Computed values

## orthorhombic Sc2CoAgGa4 (space group Amm2, no. 38)
r²SCAN results
mean Bader charge on scandium atoms: 1.54 e
mean Bader charge on cobalt atoms: -0.77 e
mean Bader charge on silver atoms: -1.01 e
mean Bader charge on gallium atoms: -0.33 e

## TiRh5Zn2 (space group I4/mmm)
r²SCAN results
mean Bader charge on titanium atoms: 1.58 e
mean Bader charge on rhodium atoms: -0.47 e
mean Bader charge on zinc atoms: 0.39 e

## trigonal AcRhTeO6 (space group P312, no. 149)
r²SCAN results
mean Bader charge on rhodium atoms: 1.41 e
mean Bader charge on actinium atoms: 2.44 e
mean Bader charge on tellurium atoms: 3.35 e
mean Bader charge on oxygen atoms: -1.20 e

## Y4AgBiS8 (space group R3m)
r2SCAN+rVV10 results
mean Bader charge on silver atoms: 0.48 e
mean Bader charge on yttrium atoms: 2.04 e
mean Bader charge on bismuth atoms: 1.38 e
mean Bader charge on sulfur atoms: -1.25 e